First-principles data

r2SCAN meta-GGA gives Sc3AlN2 [Cmcm] (temperature: 300) (remark: without scattering by electrons or spins; metallic, and in good metals electrons carry most of the heat; the lattice part leaves out scattering by electrons, so may be too high) a lattice thermal conductivity along the most conductive direction at room temperature (BTE, r2SCAN) of 17.60 W/m-K, a directionally averaged lattice thermal conductivity κl at room temperature for a monoisotopic composition (Peierls–Boltzmann equation, r2SCAN) of 13.78 W/m-K, a κ_lat along the a axis at room temperature from the phonon Boltzmann equation in r2SCAN of 17.60 W/m-K, a lattice contribution to the thermal conductivity along b at room temperature (Boltzmann transport, r2SCAN meta-GGA) of 7.91 W/m-K and a phonon thermal conductivity along the c axis at room temperature from r2SCAN Boltzmann transport calculations of 15.82 W/m-K.
r2SCAN meta-GGA predicts that SnCs5P3 [P21/c, #14] has a lattice thermal conductivity along the most conductive direction at room temperature (BTE, r2SCAN) of 0.29 W/m-K.
r2SCAN meta-GGA gives RaPo [Fm-3m] (temperature: 300) a lattice thermal conductivity along the most conductive direction at room temperature (BTE, r2SCAN) of 5.04 W/m-K, a directionally averaged lattice thermal conductivity κl at room temperature for a monoisotopic composition (Peierls–Boltzmann equation, r2SCAN) of 5.04 W/m-K, a 4-phonon to total scattering rate ratio for heat-carrying modes (phonon BTE, r2SCAN, 300 K) of 24.0 %, a thermal-conductivity-weighted median phonon mean free path at room temperature from r2SCAN BTE calculations of 33.5 nm, a κ_lat along the a axis at room temperature from the phonon Boltzmann equation in r2SCAN of 5.04 W/m-K and a lattice contribution to the thermal conductivity along b at room temperature (Boltzmann transport, r2SCAN meta-GGA) of 5.04 W/m-K.
r2SCAN+rVV10 gives Rb2BaSnTe4 [P21212] (temperature: 300) a lattice thermal conductivity along the most conductive direction at room temperature (BTE, r2SCAN) of 0.62 W/m-K, a directionally averaged lattice thermal conductivity κl at room temperature for a monoisotopic composition (Peierls–Boltzmann equation, r2SCAN) of 0.49 W/m-K, a 4-phonon to total scattering rate ratio for heat-carrying modes (phonon BTE, r2SCAN, 300 K) of 12.3 %, a thermal-conductivity-weighted median phonon mean free path at room temperature from r2SCAN BTE calculations of 8.2 nm, a κ_lat along the a axis at room temperature from the phonon Boltzmann equation in r2SCAN of 0.62 W/m-K and a lattice contribution to the thermal conductivity along b at room temperature (Boltzmann transport, r2SCAN meta-GGA) of 0.52 W/m-K.
r2SCAN meta-GGA predicts that Mg2Mn(CN2)3 [P-3m1] (temperature: 300) (remark: without scattering by spins) has a lattice thermal conductivity along the most conductive direction at room temperature (BTE, r2SCAN) of 13.43 W/m-K, a directionally averaged lattice thermal conductivity κl at room temperature for a monoisotopic composition (Peierls–Boltzmann equation, r2SCAN) of 12.38 W/m-K, a κ_lat along the a axis at room temperature from the phonon Boltzmann equation in r2SCAN of 13.43 W/m-K and a lattice contribution to the thermal conductivity along b at room temperature (Boltzmann transport, r2SCAN meta-GGA) of 13.43 W/m-K.
r2SCAN+rVV10 gives TiGeTe4 [Cmc21, #36] a lattice thermal conductivity along the most conductive direction at room temperature (BTE, r2SCAN) of 6.25 W/m-K.